PET-OMat-S (machine-learned potential) run on tetragonal Rh5InAl4 in P4/mmm finished: unit-cell volume = 142.3 Å³, number of atoms in the cell = 10, volume per atom = 14.23 Å³
DFT-LDA run on trigonal Mg2STe in P3m1 finished: unit-cell volume = 109.5 Å³, number of formula units Z = 1